ErPd2Ge (space group Pnma); r²SCAN; elastic modulus c11: 181 GPa; elastic modulus c12: 107 GPa; elastic modulus c13: 105 GPa; elastic modulus c22: 225 GPa; elastic modulus c23: 94.2 GPa; elastic modulus c33: 176 GPa
C15H18N2O4S (space group P-1); r2SCAN+rVV10; main component Vzz of the EFG tensor at S: 3.61 ×10²¹ V/m²; electric field gradient asymmetry η at the sulfur nucleus: 0.23; magnitude of the S quadrupole coupling constant: 6.05 MHz; highest-frequency S NQR line: 3.05 MHz
Bi4Se3 (space group R-3m), on the lattice of Sb4Se3; vdW-DF-cx; DOS within ~0.4 eV of EF: 0.169 states/eV per atom
NiMnTeO6 (space group P42nm); r2SCAN+U; spin splitting between the valence band edges: 0.15 eV; energy separation between the spin-up and spin-down conduction band minima: 1.11 eV
Fe2PtPd3Ir2 (space group Pmmm), at the lattice parameters of Fe2PtPd3Ni2; GGA-PBEsol; DOS within ~0.2 eV of EF: 1.118 states/eV per atom; spin polarization ratio near the Fermi energy: -17.09 %; largest on-site spin moment: 2.958 μB
Sr2CdNpO6 (space group P21/c); r2SCAN+U; E_form: -2.87 eV per atom
SrAl2 (space group P4/nmm); r²SCAN; absorption cross section per unit volume of a small sphere in water from 400 to 700 nm: 13 μm²/μm³; absorption cross section per unit volume of a small sphere in water from 700 to 1350 nm: 3.5 μm²/μm³
a-SiOxNy (N/(N+O) = 0.5); r2SCAN+rVV10 (remark: a learned potential made the glass); isochoric specific heat capacity from harmonic phonons at 100 K: 0.198 kJ/(kg K); isochoric specific heat capacity from harmonic phonons at 150 K: 0.350 kJ/(kg K); isochoric specific heat capacity from harmonic phonons at 200 K: 0.486 kJ/(kg K); isochoric specific heat capacity from harmonic phonons at 250 K: 0.605 kJ/(kg K); isochoric specific heat capacity from harmonic phonons at room temperature: 0.706 kJ/(kg K); isochoric specific heat capacity from harmonic phonons at 400 K: 0.859 kJ/(kg K)
NaLi2UCl6 (space group R3); r2SCAN+U; U spin moment magnitude (with SOC): 2.61 μB; net spin magnetic moment including spin–orbit interaction: 2.90 μB per formula unit
CsGaSe2 (space group C2/c), start: r²SCAN; GW (G0W0@r2SCAN); calculated electronic band gap: 4.30 eV
ordered Hf0.8Ti0.2S0.2Se1.8 (space group Cm); LDA (remark: doubtful: the gap is so narrow that the bands may be crossed or inverted); calculated electronic band gap: 0.06 eV
Hf2N2Se (space group P-3m1), temperature: 300 K; r²SCAN; intragrain lattice thermal conductivity along a for a grain size of 100 nm: 13 W/(m·K); lattice thermal conductivity along the b axis within a single 100 nm grain: 13 W/(m·K); intragranular κ_lat along the c axis (grain size 100 nm): 5.2 W/(m·K)
NiFe2(PO4)3 (space group R-3c); r2SCAN+U; E_form: -2.04 eV per atom
Hf2GaN (space group P63/mmc); r²SCAN; bulk modulus B: 172 GPa
bilayer with BN on top of PtO2; HSE06 with r2SCAN's spin-orbit shift; calculated bandgap of PtO2: 3.43 eV; calculated bandgap of BN: 5.65 eV
Cs3TeO4Cl (space group P-43m); r2SCAN+rVV10; me*: 0.71 m_e